Computed values

crystal, symmetry, functional, remark, result
rhombohedral YAlO3, #167, DFT-LDA, -, "volume of the unit cell (hexagonal axes, 30 atoms) 293.8 Å³"
orthorhombic RuPtO4, #65, GGA-PBEsol, doubtful, unit-cell volume (12 atoms) 126.7 Å³
monoclinic Sr2Rh2Ga, #15, r2SCAN+rVV10, -, volume of the unit cell (20 atoms) 451.8 Å³
monoclinic Sc2AsPSe8, #5, rVV10, -, conventional cell volume 624.6 Å³; number of atoms in the cell 24; volume per atom 26.03 Å³
cubanite (CuFe2S3), Pnma, HSE06+D3, D3 may have made this false, volume of the unit cell (24 atoms) 439.0 Å³
In3Ga3SbAs5, Cm, DFT-LDA, -, unit cell volume (Z = 2) 619.5 Å³
In2Pb2Bi2Te, R-3m, r²SCAN, -, "volume of the unit cell (hexagonal axes, 21 atoms) 692.6 Å³"
monoclinic Ba2Pd2Ag, #15, HSE, -, unit cell volume 548.1 Å³; number of formula units Z 4
tetragonal Co3GeO4, #121, GGA-PBEsol, -, conventional cell volume 178.5 Å³; number of formula units Z 2; volume per atom 11.15 Å³
tetragonal Cu3O4, #141, r²SCAN, -, unit cell volume 274.4 Å³; number of formula units Z 4
tetragonal RuPd2Be3, #123, r²SCAN, -, unit-cell volume 65.76 Å³; number of atoms in the cell 6
trigonal Li6Ce2UN6, #162, r²SCAN, -, volume of the unit cell (Z = 1) 180.6 Å³
monoclinic Sc3Se2S2, #12, HSE, -, cell volume (14 atoms) 295.8 Å³
MgGa2Te2Se2, C2, GGA-PBEsol, -, unit cell volume (Z = 2) 394.9 Å³
Pb15Ti16SnO48, P4mm, r²SCAN, -, conventional cell volume (80 atoms) 1062 Å³
Mn3Pt12Sn, P4/mmm, r²SCAN, -, volume of the unit cell 244.6 Å³; number of atoms in the cell 16
monoclinic Na2LiCdF6, #14, r²SCAN, -, volume of the unit cell (20 atoms) 242.8 Å³
monoclinic AgSO4, #15, r²SCAN, -, cell volume V (24 atoms) 337.2 Å³
rhombohedral Hg3(BO3)2, #167, GGA-PBEsol, -, "unit cell volume (hexagonal axes, 66 atoms) 927.3 Å³; volume per atom 14.05 Å³"
monoclinic AuAsO4, #15, GGA-PBEsol, doubtful: it relaxed to a cell whose proportions differ from the given one's by over 8%, cell volume V 377.5 Å³; number of formula units Z 4
Sr2PdAg, P21/m, MACE-MPA-0 (machine-learned potential), -, conventional cell volume 241.0 Å³; number of atoms in the cell 8
HgCdSTe, P3m1, DFT-LDA, -, unit cell volume 112.6 Å³; number of formula units Z 1; volume per atom 28.16 Å³
Cs-I, -, optB88-vdW, -, unit cell volume (2 atoms) 205.5 Å³; volume per atom 102.8 Å³
triclinic NbSb3O8, #2, r²SCAN, -, volume of the unit cell (Z = 1) 160.4 Å³; volume per atom 13.37 Å³